First-principles data

Ag2PbSnBr6 (R-3) by r2SCAN+rVV10 -> VB1–VB2 splitting 0.61 eV
BaTiNb2O8 (C2/m) by r²SCAN -> VB1–VB2 splitting 0.07 eV